Compound & Symmetry & Method & Unit cell volume [Å³] & Number of atoms in the cell \\
\hline
monoclinic GaNbSi$_{2}$ & P2$_{1}$ & MACE-MPA-0 (machine-learned potential) & 120.5 & 8 \\